Computed values

ordered Sr1.5Ca0.5Ge [Ibam] by r²SCAN -> electron DOS effective mass 0.81 mₑ, electron effective density of states (Nc) at room temperature 1.8e+19 per cm³, gap to the next-higher conduction band 0.00 eV, m_h* 0.70 mₑ, hole DOS effective mass 0.76 mₑ, valence band effective density of states N_v at room temperature 1.7e+19 per cm³